According to r2SCAN, MnVSb2O8 [Cmmm] has a unit cell volume of 264.6 Å³ and a number of atoms in the cell of 24.

According to PET-OMAD-S+D3(BJ) (machine-learned potential), Ga6InP3As4 [R3m] has a unit cell volume (hexagonal axes, 42 atoms) of 909.6 Å³.

At the WC level, TaLaO4 [Cmc21] shows a unit cell volume of 322.7 Å³, a number of formula units Z of 4 and a volume per atom of 13.44 Å³.

According to rev-vdW-DF2, D024 ZrPd3 [P63/mmc] has a unit cell volume (16 atoms) of 256.2 Å³.